Computed values

Compound; Symmetry; Case; Method; Remark; Result
S5 Sr2 Zn1 Zr1; Cmc2_1; holes; r2SCAN + spin-orbit coupling; The undoped crystal's own electrons and holes change the coefficient by 10 μV/K or more up to 10¹⁸ per cm³ at 900 K, and the second set's often at heavier doping and lower temperature too. Those values hang on the gap, and on giving electrons and holes the same relaxation time. r2SCAN usually makes a gap too narrow. HSE06 gives these bands a gap of 1.73 eV; "Seebeck coefficient at 300 K and a carrier concentration of 1e+18 cm⁻³ 515 μV K⁻¹; Seebeck coefficient at 300 K and a carrier concentration of 1e+19 cm⁻³ 322 μV K⁻¹; Seebeck coefficient at 300 K and a carrier concentration of 1e+20 cm⁻³ 162 μV K⁻¹"
Ag1 Ca1 S3 Sc1; P2_1/m; Ag vacancy defect; DFT-HSE06; further charges may be stable; "acceptor level (0/−) above E_v 0.02 eV; acceptor level (0/−) below E_c 1.54 eV"
La3 Mo2 O10; P1; -; r2SCAN+U; without scattering by spins; "κ_ph,a (300 K, r2SCAN+U BTE) 2.60 W/mK; lattice thermal conductivity along the b axis at 300 K (BTE, r2SCAN+U) 2.25 W/mK; c-axis lattice thermal conductivity at 300 K from the Boltzmann transport equation with r2SCAN+U 2.16 W/mK; maximum directional κ_L at 300 K from the r2SCAN+U phonon Boltzmann transport equation 2.65 W/mK; average κ_L at 300 K without isotope scattering (r2SCAN+U, phonon BTE) 2.28 W/mK"
Sc3ZnGa3; C2/m; -; DFT-r2SCAN; -; "N_3d(E_F) of Sc in states/(eV·Sc atom) 0.81; N_3d(E_F) of Zn in states/(eV·Zn atom) 0.015; N_4s(E_F) of Ga in states/(eV·Ga atom) 0.013; N_4p(E_F) of Ga in states/(eV·Ga atom) 0.22"